{"compound": "Ni6MnO7", "space_group": "R-3", "method": "r²SCAN+U", "total spin moment [μB per formula unit]": 0.00}
{"compound": "Cd2NpO6Pb", "space_group": "R3, rhombohedral", "method": "r²SCAN+U", "total magnetization [μB per formula unit]": 0.00}